Computed values

* LuCuO2 [Pnma]: DFT (r2SCAN) net moment 0.00 μB/formula unit
* tetragonal Mn6GaGe [P4/mmm]: hybrid DFT (HSE06) total magnetic moment 8.04 μB/formula unit
* tetragonal Ba2BiHgO6 [I4/m]: DFT (r2SCAN) total magnetic moment 0.00 μB per formula unit
* CdCl2-type NiI2: RPBE (remark: in its own antiferromagnetic order) total magnetic moment 0.00 μB per formula unit
* monoclinic Ba5GeN2 [P2_1/m]: DFT (r2SCAN) (remark: the magnetic order is undecided) net moment per formula unit 0.49 μB
* triclinic Pb3WO6 [P1]: DFT (r2SCAN) magnetic moment 0.00 μB/formula unit
* orthorhombic Cu4Te5Se [Pmmn]: DFT (r2SCAN) magnetic moment 0.00 μB per formula unit
* C36 ZrFe2: DFT (r2SCAN) total spin moment 3.64 μB/formula unit
* monoclinic PaOsAl2 [P2_1/m]: DFT (r2SCAN) total spin moment per formula unit 0.00 μB
* tetragonal CaAlBi [P4/nmm]: r²SCAN+rVV10 total magnetic moment per formula unit 0.00 μB
* rhombohedral SrRhF6 [R-3m]: DFT (r2SCAN) magnetic moment 1.00 μB/formula unit
* orthorhombic PbGa2O4 [Ama2]: hybrid DFT (HSE06) total magnetic moment per formula unit 0.00 μB
* monoclinic KMoCl3 [C2/m]: r²SCAN+U+rVV10 net magnetic moment 0.00 μB/formula unit
* orthorhombic ZrW [Imma]: DFT (r2SCAN) net moment 0.00 μB/formula unit
* tetragonal Ti5Pb4 [I4/mmm]: BEEF-vdW (remark: another spin order may be lower) magnetic moment 0.69 μB per formula unit
* RbTiTe2 [R-3m]: DFT (r2SCAN) (remark: the magnetic order is undecided) net moment per formula unit 1.0 μB
* monoclinic La2AgAuO6 [C2/m]: DFT (r2SCAN) net moment per formula unit 0.00 μB
* trigonal Nb2NH [P3m1]: DFT (r2SCAN) total spin moment 0.00 μB per formula unit
* B2 TiFe: DFT (PBE) magnetic moment per formula unit 0.00 μB
* tetragonal Am2Pd3AuSi4 [P-4m2]: DFT (r2SCAN) total spin moment per formula unit 0.00 μB
* TaNb2Fe9 [P63mc]: DFT (PBE) (remark: another spin order may be lower) net magnetic moment 13.96 μB/formula unit
* MnRhPt6 [I4/mmm]: DFT (LDA) total spin moment per formula unit 0.00 μB
* rhombohedral CsSbF6 [R-3m]: DFT (PBE) net magnetic moment 0.00 μB/formula unit
* trigonal VSn2Pt2S10 [P-3m1]: HSE06+D3(BJ) (remark: another spin order may be lower) magnetic moment 1.00 μB per formula unit